Calculated properties

SiO0.461N1.026 glass by r2SCAN+rVV10 (remark: a learned potential made the glass) -> minimum thermal conductivity κ_min at 300 K from the Cahill model 1.5 W m⁻¹ K⁻¹, Cahill minimum lattice thermal conductivity κ_min at high temperature 2.1 W m⁻¹ K⁻¹, longitudinal sound velocity 9.05 km s⁻¹, transverse sound velocity v_t 5.23 km s⁻¹
As45Se38S17 glass by r2SCAN+rVV10 (remark: a learned potential made the glass; its conductivities tend to be high) -> minimum thermal conductivity κ_min at 300 K from the Cahill model 0.28 W m⁻¹ K⁻¹, Cahill minimum lattice thermal conductivity κ_min at high temperature 0.29 W m⁻¹ K⁻¹, longitudinal sound velocity 2.32 km s⁻¹, transverse sound velocity v_t 1.23 km s⁻¹
74.3TiO2-20.9PbO-4.7Nb2O5 glass (mol%) by r2SCAN+rVV10 (remark: a learned potential made the glass) -> minimum thermal conductivity κ_min at 300 K from the Cahill model 0.91 W m⁻¹ K⁻¹, Cahill minimum lattice thermal conductivity κ_min at high temperature 1.0 W m⁻¹ K⁻¹, longitudinal sound velocity 4.85 km s⁻¹, transverse sound velocity v_t 2.52 km s⁻¹
76.2TiO2-10.5Nb2O5-13.3HfO2 glass (mol%) by r2SCAN+rVV10 (remark: a learned potential made the glass) -> minimum thermal conductivity κ_min at 300 K from the Cahill model 1.1 W m⁻¹ K⁻¹, Cahill minimum lattice thermal conductivity κ_min at high temperature 1.3 W m⁻¹ K⁻¹, longitudinal sound velocity 5.82 km s⁻¹, transverse sound velocity v_t 3.03 km s⁻¹
amorphous Ta75Al25 oxide by r2SCAN+rVV10 (remark: a learned potential made the glass) -> minimum thermal conductivity κ_min at 300 K from the Cahill model 0.82 W m⁻¹ K⁻¹, Cahill minimum lattice thermal conductivity κ_min at high temperature 0.89 W m⁻¹ K⁻¹, longitudinal sound velocity 4.36 km s⁻¹, transverse sound velocity v_t 2.37 km s⁻¹
As29Sb22Se30Te19 glass by r2SCAN+rVV10 (remark: a learned potential made the glass; its conductivities tend to be high) -> minimum thermal conductivity κ_min at 300 K from the Cahill model 0.26 W m⁻¹ K⁻¹, Cahill minimum lattice thermal conductivity κ_min at high temperature 0.26 W m⁻¹ K⁻¹, longitudinal sound velocity 2.25 km s⁻¹, transverse sound velocity v_t 1.20 km s⁻¹
Zr0.8Mg0.12Sr0.08O1.643N0.105 glass by r2SCAN+rVV10 (remark: a learned potential made the glass) -> minimum thermal conductivity κ_min at 300 K from the Cahill model 1.1 W m⁻¹ K⁻¹, Cahill minimum lattice thermal conductivity κ_min at high temperature 1.2 W m⁻¹ K⁻¹, longitudinal sound velocity 5.96 km s⁻¹, transverse sound velocity v_t 3.07 km s⁻¹
Si36N34H30 glass (2.530 g/cm3) by r2SCAN+rVV10 (remark: a learned potential made the glass) -> minimum thermal conductivity κ_min at 300 K from the Cahill model 1.5 W m⁻¹ K⁻¹, Cahill minimum lattice thermal conductivity κ_min at high temperature 2.2 W m⁻¹ K⁻¹, longitudinal sound velocity 8.45 km s⁻¹, transverse sound velocity v_t 4.75 km s⁻¹
amorphous Ge49Se40Te11 by r2SCAN+rVV10 (remark: a learned potential made the glass; its conductivities tend to be high) -> minimum thermal conductivity κ_min at 300 K from the Cahill model 0.35 W m⁻¹ K⁻¹, Cahill minimum lattice thermal conductivity κ_min at high temperature 0.36 W m⁻¹ K⁻¹, longitudinal sound velocity 2.76 km s⁻¹, transverse sound velocity v_t 1.53 km s⁻¹
Ga10Ge15Se75 glass by r2SCAN+rVV10 (remark: a learned potential made the glass; its conductivities tend to be high) -> minimum thermal conductivity κ_min at 300 K from the Cahill model 0.26 W m⁻¹ K⁻¹, Cahill minimum lattice thermal conductivity κ_min at high temperature 0.26 W m⁻¹ K⁻¹, longitudinal sound velocity 2.18 km s⁻¹, transverse sound velocity v_t 1.19 km s⁻¹
Si21S58Se21 glass by r2SCAN+rVV10 (remark: a learned potential made the glass; its conductivities tend to be high) -> minimum thermal conductivity κ_min at 300 K from the Cahill model 0.27 W m⁻¹ K⁻¹, Cahill minimum lattice thermal conductivity κ_min at high temperature 0.28 W m⁻¹ K⁻¹, longitudinal sound velocity 2.27 km s⁻¹, transverse sound velocity v_t 1.22 km s⁻¹
59.8ZnO-8.7In2O3-16.3SnO2-15.2SiO2 glass (mol%) by r2SCAN+rVV10 (remark: a learned potential made the glass) -> minimum thermal conductivity κ_min at 300 K from the Cahill model 0.96 W m⁻¹ K⁻¹, Cahill minimum lattice thermal conductivity κ_min at high temperature 1.1 W m⁻¹ K⁻¹, longitudinal sound velocity 5.14 km s⁻¹, transverse sound velocity v_t 2.63 km s⁻¹
Ga17Te77Se6 glass by r2SCAN+rVV10 (remark: a learned potential made the glass; its conductivities tend to be high) -> minimum thermal conductivity κ_min at 300 K from the Cahill model 0.25 W m⁻¹ K⁻¹, Cahill minimum lattice thermal conductivity κ_min at high temperature 0.25 W m⁻¹ K⁻¹, longitudinal sound velocity 2.26 km s⁻¹, transverse sound velocity v_t 1.25 km s⁻¹
32HfO2-68TeO2 glass (mol%) by r2SCAN+rVV10 (remark: a learned potential made the glass) -> minimum thermal conductivity κ_min at 300 K from the Cahill model 0.61 W m⁻¹ K⁻¹, Cahill minimum lattice thermal conductivity κ_min at high temperature 0.64 W m⁻¹ K⁻¹, longitudinal sound velocity 3.31 km s⁻¹, transverse sound velocity v_t 1.93 km s⁻¹
Si32C37N31 glass (2.604 g/cm3) by r2SCAN+rVV10 (remark: a learned potential made the glass) -> minimum thermal conductivity κ_min at 300 K from the Cahill model 1.6 W m⁻¹ K⁻¹, Cahill minimum lattice thermal conductivity κ_min at high temperature 2.4 W m⁻¹ K⁻¹, longitudinal sound velocity 9.88 km s⁻¹, transverse sound velocity v_t 5.80 km s⁻¹
amorphous Hf56Ta27Al17 oxide by r2SCAN+rVV10 (remark: a learned potential made the glass) -> minimum thermal conductivity κ_min at 300 K from the Cahill model 0.93 W m⁻¹ K⁻¹, Cahill minimum lattice thermal conductivity κ_min at high temperature 1.0 W m⁻¹ K⁻¹, longitudinal sound velocity 4.80 km s⁻¹, transverse sound velocity v_t 2.53 km s⁻¹
65.3Ga2O3-34.7SiO2 glass (mol%) by r2SCAN+rVV10 (remark: a learned potential made the glass) -> minimum thermal conductivity κ_min at 300 K from the Cahill model 1.0 W m⁻¹ K⁻¹, Cahill minimum lattice thermal conductivity κ_min at high temperature 1.2 W m⁻¹ K⁻¹, longitudinal sound velocity 5.43 km s⁻¹, transverse sound velocity v_t 2.87 km s⁻¹
53.3HfO2-21.2Y2O3-25.5TiO2 glass (mol%) by r2SCAN+rVV10 (remark: a learned potential made the glass) -> minimum thermal conductivity κ_min at 300 K from the Cahill model 0.97 W m⁻¹ K⁻¹, Cahill minimum lattice thermal conductivity κ_min at high temperature 1.1 W m⁻¹ K⁻¹, longitudinal sound velocity 5.19 km s⁻¹, transverse sound velocity v_t 2.70 km s⁻¹
Si47C6N18H29 glass (2.487 g/cm3) by r2SCAN+rVV10 (remark: a learned potential made the glass) -> minimum thermal conductivity κ_min at 300 K from the Cahill model 1.4 W m⁻¹ K⁻¹, Cahill minimum lattice thermal conductivity κ_min at high temperature 2.0 W m⁻¹ K⁻¹, longitudinal sound velocity 8.35 km s⁻¹, transverse sound velocity v_t 4.63 km s⁻¹
Hf0.53Zr0.47O1.634N0.244 glass by r2SCAN+rVV10 (remark: a learned potential made the glass) -> minimum thermal conductivity κ_min at 300 K from the Cahill model 0.95 W m⁻¹ K⁻¹, Cahill minimum lattice thermal conductivity κ_min at high temperature 1.1 W m⁻¹ K⁻¹, longitudinal sound velocity 5.09 km s⁻¹, transverse sound velocity v_t 2.63 km s⁻¹
25.8Ta2O5-41.5HfO2-32.7GeO2 glass (mol%) by r2SCAN+rVV10 (remark: a learned potential made the glass) -> minimum thermal conductivity κ_min at 300 K from the Cahill model 0.77 W m⁻¹ K⁻¹, Cahill minimum lattice thermal conductivity κ_min at high temperature 0.83 W m⁻¹ K⁻¹, longitudinal sound velocity 3.98 km s⁻¹, transverse sound velocity v_t 2.24 km s⁻¹
Si78C13N9 glass (2.483 g/cm3) by r2SCAN+rVV10 (remark: a learned potential made the glass) -> minimum thermal conductivity κ_min at 300 K from the Cahill model 1.2 W m⁻¹ K⁻¹, Cahill minimum lattice thermal conductivity κ_min at high temperature 1.5 W m⁻¹ K⁻¹, longitudinal sound velocity 8.20 km s⁻¹, transverse sound velocity v_t 4.93 km s⁻¹
64.7HfO2-11.6Al2O3-19.7ZrO2-4Nb2O5 glass (mol%) by r2SCAN+rVV10 (remark: a learned potential made the glass) -> minimum thermal conductivity κ_min at 300 K from the Cahill model 0.98 W m⁻¹ K⁻¹, Cahill minimum lattice thermal conductivity κ_min at high temperature 1.1 W m⁻¹ K⁻¹, longitudinal sound velocity 5.18 km s⁻¹, transverse sound velocity v_t 2.68 km s⁻¹
48.1Al2O3-51.9HfO2 glass (mol%) by r2SCAN+rVV10 (remark: a learned potential made the glass) -> minimum thermal conductivity κ_min at 300 K from the Cahill model 1.1 W m⁻¹ K⁻¹, Cahill minimum lattice thermal conductivity κ_min at high temperature 1.3 W m⁻¹ K⁻¹, longitudinal sound velocity 5.85 km s⁻¹, transverse sound velocity v_t 3.10 km s⁻¹
Sb57Ga5Se38 glass by r2SCAN+rVV10 (remark: a learned potential made the glass; its conductivities tend to be high) -> minimum thermal conductivity κ_min at 300 K from the Cahill model 0.28 W m⁻¹ K⁻¹, Cahill minimum lattice thermal conductivity κ_min at high temperature 0.29 W m⁻¹ K⁻¹, longitudinal sound velocity 2.41 km s⁻¹, transverse sound velocity v_t 1.33 km s⁻¹
53.3ZnO-30.4ZrO2-8.7Ga2O3-7.6SnO2 glass (mol%) by r2SCAN+rVV10 (remark: a learned potential made the glass) -> minimum thermal conductivity κ_min at 300 K from the Cahill model 1.0 W m⁻¹ K⁻¹, Cahill minimum lattice thermal conductivity κ_min at high temperature 1.1 W m⁻¹ K⁻¹, longitudinal sound velocity 5.44 km s⁻¹, transverse sound velocity v_t 2.75 km s⁻¹
an amorphous solid of 80.0% TeO2, 15.0% Li2O, 5.0% TiO2 by moles by r2SCAN+rVV10 (remark: a learned potential made the glass) -> minimum thermal conductivity κ_min at 300 K from the Cahill model 0.60 W m⁻¹ K⁻¹, Cahill minimum lattice thermal conductivity κ_min at high temperature 0.63 W m⁻¹ K⁻¹, longitudinal sound velocity 3.26 km s⁻¹, transverse sound velocity v_t 1.83 km s⁻¹
97.4HfO2-2.6Al2O3 glass (mol%) by r2SCAN+rVV10 (remark: a learned potential made the glass) -> minimum thermal conductivity κ_min at 300 K from the Cahill model 0.94 W m⁻¹ K⁻¹, Cahill minimum lattice thermal conductivity κ_min at high temperature 1.0 W m⁻¹ K⁻¹, longitudinal sound velocity 4.88 km s⁻¹, transverse sound velocity v_t 2.56 km s⁻¹
amorphous Hf89Al11 oxynitride with 5% N by r2SCAN+rVV10 (remark: a learned potential made the glass) -> minimum thermal conductivity κ_min at 300 K from the Cahill model 0.96 W m⁻¹ K⁻¹, Cahill minimum lattice thermal conductivity κ_min at high temperature 1.1 W m⁻¹ K⁻¹, longitudinal sound velocity 5.05 km s⁻¹, transverse sound velocity v_t 2.64 km s⁻¹
Sb27Sn8Se65 glass by r2SCAN+rVV10 (remark: a learned potential made the glass; its conductivities tend to be high) -> minimum thermal conductivity κ_min at 300 K from the Cahill model 0.27 W m⁻¹ K⁻¹, Cahill minimum lattice thermal conductivity κ_min at high temperature 0.27 W m⁻¹ K⁻¹, longitudinal sound velocity 2.29 km s⁻¹, transverse sound velocity v_t 1.21 km s⁻¹